Calculated properties

- Zr3TiN4 (Pm-3m): r2SCAN, from the Fermi surface average unscreened plasma frequency 5.95 eV
- Pt5ZnGe (P4/mmm): r2SCAN, from the Fermi surface average unscreened plasma frequency 5.28 eV